First-principles data

Compound & Space group & Theory & Remark & Result \\
\hline
BeO & P42/mnm & r2SCAN & - & percentage change in lattice constant a for a volume change of 1% 0.37; percentage lattice strain Δc/c at 1% volume dilatation 0.26 \\
rhombohedral Mg2Al17 & R-3m & r2SCAN & - & percentage change in lattice constant a for a volume change of 1% 0.31; percentage lattice strain Δc/c at 1% volume dilatation 0.39 \\
super-tetragonal BiFeO3 & - & r2SCAN+U & - & percentage change in lattice constant a for a volume change of 1% 0.18; percentage lattice strain Δc/c at 1% volume dilatation 0.63 \\
calcite-type ScBO3 & R-3c & r2SCAN & - & percentage change in lattice constant a for a volume change of 1% 0.22; percentage lattice strain Δc/c at 1% volume dilatation 0.56 \\
BaYAgSe3 & Cmcm & r2SCAN+rVV10 & - & percentage change in lattice constant a for a volume change of 1% 0.27; percent change in lattice parameter b per 1% change in volume 0.42; percentage lattice strain Δc/c at 1% volume dilatation 0.32 \\
hexagonal BaAg5 & P6/mmm & r2SCAN & - & percentage change in lattice constant a for a volume change of 1% 0.43; percentage lattice strain Δc/c at 1% volume dilatation 0.15 \\
tetragonal ordered BeTe0.5S0.5 & I-42d & r2SCAN & - & percentage change in lattice constant a for a volume change of 1% 0.34; percentage lattice strain Δc/c at 1% volume dilatation 0.32 \\
orthorhombic Fe3N & C2221 & r2SCAN & - & percentage change in lattice constant a for a volume change of 1% 0.40; percent change in lattice parameter b per 1% change in volume 0.29; percentage lattice strain Δc/c at 1% volume dilatation 0.30 \\
trigonal SrZn2Sb2 & P-3m1 & r2SCAN+rVV10 & - & percentage change in lattice constant a for a volume change of 1% 0.30; percentage lattice strain Δc/c at 1% volume dilatation 0.40 \\
hexagonal Zr2NiP2 & P63/mmc & r2SCAN & - & percentage change in lattice constant a for a volume change of 1% 0.25; percentage lattice strain Δc/c at 1% volume dilatation 0.49 \\
tetragonal MnAu4 & I4/m & r2SCAN & - & percentage change in lattice constant a for a volume change of 1% 0.33; percentage lattice strain Δc/c at 1% volume dilatation 0.34 \\
Sr6YSc(BO3)6 & R-3 & r2SCAN & - & percentage change in lattice constant a for a volume change of 1% 0.38; percentage lattice strain Δc/c at 1% volume dilatation 0.23 \\
montebrasite (LiAl(PO4)(OH)) & - & r2SCAN & - & percentage change in lattice constant a for a volume change of 1% 0.34; percent change in lattice parameter b per 1% change in volume 0.28; percentage lattice strain Δc/c at 1% volume dilatation 0.37 \\
orthorhombic CsGd2Ag3Te5 & Cmcm & r2SCAN+rVV10 & - & percentage change in lattice constant a for a volume change of 1% 0.26; percent change in lattice parameter b per 1% change in volume 0.38; percentage lattice strain Δc/c at 1% volume dilatation 0.35 \\
hexagonal YAuSi & P63/mmc & r2SCAN & In frozen waves, with the same functional and other k-points, the mode nearest to the one at 6 cm⁻¹ lies at 19i, so that frequency is doubtful & percentage change in lattice constant a for a volume change of 1% 0.15; percentage lattice strain Δc/c at 1% volume dilatation 0.70 \\